| Crystal | Theory | Remark | k_min(300 K) in the Cahill-Pohl model [W/m-K] | Cahill–Pohl κ_min(T → ∞) [W/m-K] | Longitudinal wave velocity [km s⁻¹] | Shear sound velocity [km s⁻¹] |
|---|---|---|---|---|---|---|
| a-Sb2SeS | r²SCAN+rVV10 | a learned potential made the glass; its conductivities tend to be high | 0.29 | 0.29 | 2.37 | 1.31 |
| a-Ge-Se-Te-Sb (29 at.% Se, 22 at.% Te and 14 at.% Sb, balance Ge) | r²SCAN+rVV10 | a learned potential made the glass; its conductivities tend to be high | 0.32 | 0.32 | 2.61 | 1.44 |
| amorphous B-doped Al2O3 (20 cation % B) | r²SCAN+rVV10 | a learned potential made the glass | 1.5 | 2.0 | 8.02 | 4.43 |
| amorphous Si56Mg36Al8 oxide | r²SCAN+rVV10 | a learned potential made the glass | 1.2 | 1.4 | 6.41 | 3.59 |
| amorphous In56Sn20Mg19Si5 oxide | r²SCAN+rVV10 | a learned potential made the glass | 0.98 | 1.1 | 5.41 | 2.77 |
| amorphous Hf95Nb5 oxide | r²SCAN+rVV10 | a learned potential made the glass | 0.95 | 1.1 | 5.01 | 2.56 |
| a-Se-As-Ge (30 at.% As and 29 at.% Ge, balance Se) | r²SCAN+rVV10 | a learned potential made the glass; its conductivities tend to be high | 0.34 | 0.35 | 2.68 | 1.50 |
| amorphous Si82Na12Ca6 oxide | r²SCAN+rVV10 | a learned potential made the glass | 1.0 | 1.1 | 5.59 | 3.29 |